First-principles data

Th-Al compound ThAl2 (P6/mmm) | r²SCAN+rVV10 | cell volume V 69.81 Å³ | number of atoms in the cell 3
Si2CGe (Pmm2) | DFT-PBE | cell volume V (4 atoms) 63.24 Å³ | volume per atom 15.81 Å³
Li2WO3(TeO3) (P21/c) | PBE+D3 | cell volume V 483.6 Å³ | number of atoms in the cell 40
KZnBi (P-6m2) | DFT (LDA) | cell volume V (Z = 1) 94.17 Å³ | volume per atom 31.39 Å³
Co-Ni compound Co4Ni (R-3m) | DFT-r2SCAN | cell volume V (hexagonal axes) 164.6 Å³ | number of atoms in the cell 15
ordered InAs0.5Sb0.5 (P3m1) | PET-OMAD-S+D3(BJ) (machine-learned potential) | cell volume V 121.2 Å³ | number of atoms in the cell 4
Ba2InF7 (P212121) | DFT-r2SCAN | cell volume V (40 atoms) 642.0 Å³
Se (Pm-3m) | PBE+D4 | cell volume V (1 atom) 21.77 Å³
RbCsO2Cl (Cm) | r²SCAN+D3(BJ) | cell volume V (Z = 2) 287.6 Å³
platinum palladium nickel silicide PtPdNi2Si4 (Pm) | DFT-PBEsol | cell volume V (8 atoms) 106.6 Å³
Cu5LiAs2S8 (Pm) | DFT-r2SCAN | cell volume V 294.6 Å³ | number of formula units Z 1
Li-Ni compound LiNi (R-3m) | DFT-PBEsol | cell volume V (hexagonal axes) 222.8 Å³ | number of formula units Z 9 | volume per atom 12.38 Å³
Sc-Tc-Al compound Sc2TcAl (Fm-3m) | r²SCAN+rVV10 | cell volume V (16 atoms) 285.4 Å³
SrP2PtO6 (R-3m) | DFT (LDA) | cell volume V (hexagonal axes, Z = 3) 364.2 Å³
barium magnesium silicide BaMgSi (P63/mmc) | DFT-r2SCAN | cell volume V (6 atoms) 183.4 Å³
sodium lanthanum titanium oxide NaLaTi2O6 (P4/mmm) | DFT-r2SCAN | cell volume V (Z = 1) 117.0 Å³ | volume per atom 11.70 Å³
indium selenide InSe (R3m) | optB88-vdW | cell volume V (hexagonal axes) 375.0 Å³ | number of atoms in the cell 12
IBr (P21/c) | DFT (LDA) | cell volume V (Z = 8) 514.2 Å³ | volume per atom 32.14 Å³
Y2SiGe2 (C2/m) | DFT-r2SCAN | cell volume V (Z = 2) 209.6 Å³
Sc-Ru-Al compound Sc2RuAl3 (P63/mmc) | MACE-MPA-0 (machine-learned potential) | cell volume V (Z = 2) 206.7 Å³
SnGeCl2F2 (P21) | r²SCAN+rVV10 | cell volume V 258.5 Å³ | number of atoms in the cell 12 | volume per atom 21.54 Å³
C2H3AuClN (P21/m) | r²SCAN+rVV10 | cell volume V 213.6 Å³ | number of atoms in the cell 16
sodium silver titanium sulfide NaAg3TiS4 (P-43m) | PET-OMat-S (machine-learned potential) | cell volume V 221.9 Å³ | number of atoms in the cell 9
PdTl2Cl6 (Fm-3m) | DFT-HSE06 | cell volume V (Z = 4) 995.4 Å³
Ca4ICl3F4 (P4mm) | vdW-DF3-opt2 | cell volume V (12 atoms) 234.4 Å³
InAl2P3 (Cmc21) | DFT-r2SCAN | cell volume V 530.4 Å³ | number of formula units Z 4
GeNb3C3Sn (Pmm2) | r²SCAN+rVV10 | cell volume V (8 atoms) 134.3 Å³
Sb6O13 (Imm2) | DFT-r2SCAN | cell volume V (Z = 2) 547.2 Å³
niobium nickel carbide Nb2NiC2 (I4/mmm) | DFT-r2SCAN | cell volume V 114.8 Å³ | number of atoms in the cell 10
barium gallium selenide Ba2Ga2Se (R-3m) | r²SCAN+rVV10 | cell volume V (hexagonal axes, 15 atoms) 469.5 Å³
vanadium niobium oxide VNbO4 (P-421m) | CHGNet 0.3.0 (machine-learned potential) | cell volume V 138.9 Å³ | number of atoms in the cell 12 | volume per atom 11.58 Å³
K2WO3S (C2/m) | DFT-HSE06 | cell volume V (Z = 4) 595.8 Å³